r²SCAN+rVV10 with HSE06 band edges run on As4Ga4HgSe (R3m), missing Se atom, under the most favorable growth conditions for the defect finished: formation energy with Fermi level in mid gap = 0.81 eV
r²SCAN with HSE06 band edges run on AgLa3Se7Si (P6_3), Sr-for-Ag substitution, under the most favorable growth conditions for the defect finished: formation energy with Fermi level in mid gap = 1.67 eV
r²SCAN with HSE06 band edges run on Be2GeP4Sn (I-4), missing Ge atom, under the most favorable growth conditions for the defect (remark: further charges may be stable) finished: formation energy with Fermi level in mid gap = 1.84 eV
r²SCAN+rVV10 with HSE06 band edges run on As2Cd (I4_122), O-for-As substitution, under the most favorable growth conditions for the defect (remark: further charges may be stable) finished: formation energy with Fermi level in mid gap = 1.53 eV
r²SCAN+rVV10 with HSE06 band edges run on AlAs8In7 (F-43m), In-on-Al antisite, under the most favorable growth conditions for the defect (remark: Its formation energy is below zero at every Fermi level, so either the crystal takes up this defect in bulk, or a competing phase that would limit it isn't listed) finished: formation energy with Fermi level in mid gap = -0.17 eV
r²SCAN with HSE06 band edges run on marcasite P2Ru, O-for-P substitution, under the most favorable growth conditions for the defect finished: formation energy with Fermi level in mid gap = 2.04 eV
r²SCAN+rVV10 with HSE06 band edges run on Bi3Ca5F (I4/mcm), missing Ca atom, crystallographic site 16l, frac. coords. 0.15 0.65 0.14, growth regime where the defect forms most easily (remark: further charges may be stable) finished: formation energy with Fermi level in mid gap = 0.60 eV
r²SCAN with HSE06 band edges run on YAG (Al5O12Y3), Mg-for-Y substitution, under the most favorable growth conditions for the defect (remark: further charges may be stable) finished: formation energy with Fermi level in mid gap = 0.79 eV
r²SCAN+rVV10 with HSE06 band edges run on SeTeZn2 (P-4m2), H at an interstitial site, under the most favorable growth conditions for the defect finished: formation energy with Fermi level in mid gap = 2.02 eV
r²SCAN with HSE06 band edges run on BaY4Si5O17 (P21/m), Zr on Y's site, site 4f at 0.35 0.66 0.02, in the growth that favours it most finished: formation energy with Fermi level in mid gap = -0.55 eV
r²SCAN with HSE06 band edges run on CLi2N2 (I4/mmm), Na-for-Li substitution, under the most favorable growth conditions for the defect finished: formation energy with Fermi level in mid gap = 0.52 eV
r²SCAN+rVV10 with HSE06 band edges run on As2SSe2 (C2/m), S-on-As antisite, 4i, frac. coords. 0.11 0 0.42, growth conditions minimizing the defect's E_form (remark: further charges may be stable) finished: formation energy with Fermi level in mid gap = 0.62 eV
r²SCAN with HSE06 band edges run on AlO4V (C2/m), F-for-O substitution, 4i, frac. coords. 0.14 0 0.01, growth conditions minimizing the defect's E_form (remark: further charges may be stable) finished: formation energy with Fermi level in mid gap = -0.30 eV
r²SCAN with HSE06 band edges run on BeCu2S4Si (I-42m), P-for-Si substitution, under the most favorable growth conditions for the defect finished: formation energy with Fermi level in mid gap = 2.79 eV
r²SCAN+rVV10 with HSE06 band edges run on CdHgMg2Se4 (I-42m), Cd-on-Hg antisite, under the most favorable growth conditions for the defect finished: formation energy with Fermi level in mid gap = -0.09 eV
r²SCAN with HSE06 band edges run on AlO4SiTl (Pnma), Eu-for-Tl substitution, under the most favorable growth conditions for the defect (remark: further charges may be stable) finished: formation energy with Fermi level in mid gap = -0.24 eV
r²SCAN with HSE06 band edges run on γ-O7Si2Y2 (P2_1/c), N-for-O substitution, Wyckoff site 2a, (x, y, z) = (0, 0, 0), atomic chemical potentials minimizing the defect formation energy finished: formation energy with Fermi level in mid gap = 1.61 eV
r²SCAN with HSE06 band edges run on DyPS4 (I4_1/acd), Ni-for-Dy substitution, Wyckoff site 8a, (x, y, z) = (0, 0.25, 0.38), atomic chemical potentials minimizing the defect formation energy finished: formation energy with Fermi level in mid gap = 1.18 eV
r²SCAN with HSE06 band edges run on rutile O2Sn (P4_2/mnm), missing O atom, under the most favorable growth conditions for the defect finished: formation energy with Fermi level in mid gap = 0.00 eV
r²SCAN+rVV10 with HSE06 band edges run on Ga4Sb3As (I-42m), Sb on As's site, in the growth that favours it most finished: formation energy with Fermi level in mid gap = -0.03 eV
r²SCAN with HSE06 band edges run on sillimanite (Al2O5Si), interstitial Al, under the most favorable growth conditions for the defect (remark: further charges may be stable) finished: formation energy with Fermi level in mid gap = 3.68 eV
r²SCAN with HSE06 band edges run on Li3NbO4 (P2/c), Mg-for-Li substitution, crystallographic site 2e at (0, 0.63, 0.25), synthesis conditions most favoring the defect finished: formation energy with Fermi level in mid gap = -1.07 eV
r²SCAN+rVV10 with HSE06 band edges run on CuGeInSe4 (I-4), Mg-for-In substitution, under the most favorable growth conditions for the defect finished: formation energy with Fermi level in mid gap = 0.35 eV
r²SCAN+rVV10 with HSE06 band edges run on Ca8AsP3I4 (R-3m), Li on Ca's site, site 18h at 0.16 0.84 0.6, in the growth that favours it most (remark: further charges may be stable) finished: formation energy with Fermi level in mid gap = 0.58 eV
r²SCAN with HSE06 band edges run on orthorhombic O12Sc2W3, interstitial O, under the most favorable growth conditions for the defect (remark: further charges may be stable) finished: formation energy with Fermi level in mid gap = 2.28 eV
r²SCAN with HSE06 band edges run on HoLi3Sb2 (P-3m1), missing Sb atom, under the most favorable growth conditions for the defect (remark: further charges may be stable) finished: formation energy with Fermi level in mid gap = 0.83 eV
r²SCAN with HSE06 band edges run on AgCu2PS4 (I-42m), Cu-on-Ag antisite, under the most favorable growth conditions for the defect finished: formation energy with Fermi level in mid gap = 0.21 eV
r²SCAN with HSE06 band edges run on O8RhSr4Ta (Cmmm), missing O atom, 4i, frac. coords. 0 0.16 0, growth conditions minimizing the defect's E_form (remark: further charges may be stable) finished: formation energy with Fermi level in mid gap = 2.10 eV
r²SCAN with HSE06 band edges run on RuGa3 (P42/mnm), C on Ga's site, site 4c at 0 0.5 0, in the growth that favours it most (remark: further charges may be stable) finished: formation energy with Fermi level in mid gap = 3.05 eV
r²SCAN with HSE06 band edges run on SrSi7P10 (P1), interstitial Si, in the growth that favours it most (remark: further charges may be stable) finished: formation energy with Fermi level in mid gap = 0.41 eV
r²SCAN+rVV10 with HSE06 band edges run on C6H5K2NaO7 (P-1), N on O's site, site 2i at 0.41 0.09 0.2, in equilibrium with the phases into which the crystal would decompose finished: formation energy with Fermi level in mid gap = 2.40 eV
r²SCAN+rVV10 with HSE06 band edges run on As2S2Se (P2_1/c), S-on-Se antisite, under the most favorable growth conditions for the defect finished: formation energy with Fermi level in mid gap = 0.04 eV